Simulation summary

[r2SCAN + SOC] InAlO2 (R-3m, No. 166), valence-band holes (remark: The undoped crystal's own electrons and holes change the coefficient by 10 μV/K or more up to 10¹⁸ per cm³ at 300 K, up to 10¹⁹ at 600 K and up to 10¹⁹ at 900 K, and the second set's often at heavier doping and lower temperature too. Those values hang on the gap, and on giving electrons and holes the same relaxation time. r2SCAN usually makes a gap too narrow. HSE06 gives these bands a gap of 0.38 eV): Seebeck coefficient at 600 K (doping 1e+18 per cm³) = 172 μV/K, Seebeck coefficient at 600 K (doping 1e+19 per cm³) = 206 μV/K, Seebeck coefficient at 600 K (doping 1e+20 per cm³) = 68 μV/K
[HSE06 + SOC] PdSnS3 (C2/m, No. 12), conduction-band electrons: Seebeck coefficient at 600 K (doping 1e+18 per cm³) = -564 μV/K, Seebeck coefficient at 600 K (doping 1e+19 per cm³) = -367 μV/K, Seebeck coefficient at 600 K (doping 1e+20 per cm³) = -184 μV/K, Seebeck coefficient at 600 K (doping 1e+21 per cm³) = -75 μV/K
[HSE06 + SOC] AgCuIn2Se4 (I-4, No. 82), conduction-band electrons: Seebeck coefficient at 600 K (doping 1e+18 per cm³) = -281 μV/K, Seebeck coefficient at 600 K (doping 1e+19 per cm³) = -118 μV/K
[HSE06 + SOC] SnSiSe4 (P-42c, No. 112), conduction-band electrons: Seebeck coefficient at 600 K (doping 1e+18 per cm³) = -400 μV/K, Seebeck coefficient at 600 K (doping 1e+19 per cm³) = -218 μV/K, Seebeck coefficient at 600 K (doping 1e+20 per cm³) = -93 μV/K